DFT results

Within r²SCAN, a disordered solid solution of SrxCa1−xWO4 (x = 0.1) (I41/a) is found to have a mean nearest neighbour distances (Sr–O) of 2.54 Å and a mean nearest neighbour distances (Ca–O) of 2.46 Å.
Within r²SCAN, Co1 S1 Sb1 (Pbca) is found to have a rms displacement at 298 K (Co, a) of 0.059 Å, a rms displacement at 298 K (Co, b) of 0.060 Å, a rms displacement at 298 K (Co, c) of 0.060 Å, a rms displacement at 298 K (Sb, a) of 0.061 Å, a rms displacement at 298 K (Sb, b) of 0.061 Å and a rms displacement at 298 K (Sb, c) of 0.063 Å.
A (100) slab of B1 Ba1 Cs1 F4 H4 O4 Zn1 (I-4) was studied in r²SCAN, where its surface ionization energy equals 6.34 eV.
Within HSE, a (01-1) slab of Ba1 O14 P4 Rh2 (P-1) (outermost layer O (out of RhO), subsurface Rh (out of RhO) and O, from the bulk band edges) is found to have a surface ionization energy of 7.36 eV.
CaPd4Al3 (R-3m) was studied in r²SCAN, where its nearest neighbours (Pd–Al) equals 2.43 Å and its nearest neighbours (Ca–Pd) equals 3.05 Å.
Within r²SCAN, C4 Ge3 Ti1 (P3m1) is found to have a computed smallest direct gap of 1.797 eV.
Al3 Ge1 Ni4 (Im-3m) was studied in r2SCAN+rVV10, where its density of states within about 0.4 eV of the Fermi level equals 0.355 states/eV per atom and its energy of mixing from NiAl and NiGe in the Pm-3m structure equals -25.51 meV/atom.
Within r2SCAN + spin-orbit coupling, KCdP3O9 (P-6c2) is found to have a valence spin splitting of 0.00 meV and a conduction spin splitting of 0.00 meV.
Within HSE, a C–Mg defect pair (CB–MgB) in h-BN (remark: C_B–Mg_B(-2) has rearranged away from the named sites) is found to have a net spin moment (charge -2) of 0 μB.
Bi1 C2 Sn1 Zr4 (P-6m2) was studied in r²SCAN, where its absorption of a small sphere in water (400 to 700 nm) equals 16 μm²/μm³ and its absorption of a small sphere in water (700 to 1350 nm) equals 6.3 μm²/μm³.
Within r2SCAN + spin-orbit coupling, TaN (P-62m) (remark: The undoped crystal's own electrons and holes change the coefficient by 10 μV/K or more up to 10²⁰ per cm³ at 300 K, up to 10²¹ at 600 K and up to 10²¹ at 900 K, and the second set's often at heavier doping and lower temperature too. Those values, of which some even have their sign reversed, hang on the overlap, and on giving electrons and holes the same relaxation time. r2SCAN can close a real gap. HSE06 gives these bands no gap) is found to have a undoped conductivity over relaxation time (a, 300 K) of 210 ×10¹⁸ per Ω m s, a undoped conductivity over relaxation time (a, 600 K) of 210 ×10¹⁸ per Ω m s, a undoped conductivity over relaxation time (a, 900 K) of 210 ×10¹⁸ per Ω m s, a undoped conductivity over relaxation time (c, 300 K) of 210 ×10¹⁸ per Ω m s, a undoped conductivity over relaxation time (c, 600 K) of 210 ×10¹⁸ per Ω m s and a undoped conductivity over relaxation time (c, 900 K) of 210 ×10¹⁸ per Ω m s.
Within vdW-DF2, Mn2CoSi (F-43m) (remark: doubtful) is found to have a density of states within about 0.2 eV of the Fermi level of 0.728 states/eV per atom, a mean Fermi velocity of 1.532 10⁵ m/s, a spin polarisation near the Fermi level of 97.33 % and a largest spin moment on one atom of 3.002 μB.
Hg3Tl2S2 (Cmmm) was studied in HSE, where its computed band gap equals 0.65 eV.
Al1 Ca1 Ga3 Ir1 (Pmma) was studied in r²SCAN, where its nearest neighbours (Ir–Ga) equals 2.38 Å, its nearest neighbours (Ir–Al) equals 2.56 Å and its nearest neighbours (Ca–Ir) equals 2.94 Å.
Ni3 O6 Pt1 (R3) ((0001) biaxial strain, ε = +1%) was studied in r²SCAN, where its strain normal to the (0001) plane equals -1.058 %.
Ni2 O12 S3 (R-3) was studied in r2SCAN+U, where its shear modulus equals 36.7 GPa, its Young's modulus equals 85.0 GPa, its Poisson ratio equals 0.16, its density equals 3.23 g/cm³, its hydrostatic bulk modulus equals 41.1 GPa and its universal anisotropy index equals 0.22.
ordered Cu7In0.5Ga0.5 (P4/mmm) was studied in r²SCAN, where its formation energy equals -0.01 eV per atom.
Within HSE, C2 Ru1 Sc1 (P4/nmm) (remark: without LO-TO splitting) is found to have a highest zone-center phonon of 1239 cm⁻¹.
Ba1 Np1 Rb2 S4 (P2/m) was studied in r2SCAN+rVV10, where its nearest neighbours (Np–S) equals 2.67 Å, its nearest neighbours (Ba–S) equals 3.08 Å and its nearest neighbours (Rb–S) equals 3.25 Å.
Cr3 Li1 O13 P3 (P21/m) was studied in HSE, where its formation energy equals -2.29 eV per atom.
Mo1 Sc1 Si1 (P-62m) was studied in GGA-PBEsol, where its bulk modulus equals 154 GPa.
Ge1 La1 Zn1 (P63/mmc) was studied in r²SCAN, where its mean Bader basin volume (La) equals 23.4 Å³, its mean Bader basin volume (Zn) equals 18.8 Å³ and its mean Bader basin volume (Ge) equals 27.3 Å³.
Co5 Sc4 Zr1 (P4/mmm) was studied in r²SCAN, where its shear modulus equals 67.4 GPa, its Young's modulus equals 167 GPa, its Poisson ratio equals 0.24, its density equals 5.98 g/cm³, its hydrostatic bulk modulus equals 107 GPa and its universal anisotropy index equals 0.04.
Ba2 N8 Si5 (Pmn21) was studied in HSE, where its computed band gap equals 4.13 eV. In the lab, it shows an optical gap of 3.98 eV (approximate).
Within r2SCAN+rVV10, Bi1 Fe1 In1 Te4 (P-1) is found to have a largest atomic moment of 2.99 μB, a magnetisation of 0.00 T, a size of the spin polarisation at Fermi level of 0.00 % and a lead of parallel spins over the best other order of -18 meV per magnetic atom.
Ba2 Br1 Ga1 O3 (P4/nmm) was studied in GGA-PBEsol, where its lowest optical phonon at the zone centre (negative if imaginary) equals 35.32 cm⁻¹, its mean electronic relative permittivity equals 4.466, its long-wavelength refractive index (mean over directions) equals 2.113 and its birefringence (extraordinary less ordinary index) equals -0.069.
Br4 F2 Os1 Tl2 (C2/m) was studied in r2SCAN+rVV10, where its mean Bader basin volume (Tl) equals 30.0 Å³, its mean Bader basin volume (Os) equals 14.1 Å³, its mean Bader basin volume (Br) equals 30.7 Å³ and its mean Bader basin volume (F) equals 15.4 Å³.
In1 Mg2 N4 Sb1 (Pmn21) was studied in r²SCAN, where its energy above hull equals 7 meV/atom, its cohesive energy equals 3.89 eV/atom, its density equals 5.09 g/cm³ and its formation energy with spin-orbit coupling equals -0.442 eV/atom.
Within r2SCAN with hybrid band edges, GaN with a Sr0.7Ta0.3O1.45 overlayer (remark: a learned potential made the glass; this method failed a lab check: barrier for electrons) is found to have an electron barrier of 1.515 eV.
Pt12Cu3Al (P4/mmm) was studied in r²SCAN, where its states at the Fermi level equals 0.80 per eV per atom.
Ba1 P1 Sn1 (P4/nmm) was studied in r2SCAN+rVV10, where its absorption of a small sphere in water (400 to 700 nm) equals 21 μm²/μm³ and its absorption of a small sphere in water (700 to 1350 nm) equals 13 μm²/μm³.
Within r²SCAN, a (010) slab of As1 Np1 S1 (P21/m) (outermost layer As1 Np1 S1, subsurface As1 Np1 S1) is found to have an outer atoms move out from slab middle (Np) of -0.27 Å, an outer atoms move out from slab middle (As) of -0.09 Å and an outer atoms move out from slab middle (S) of 0.08 Å.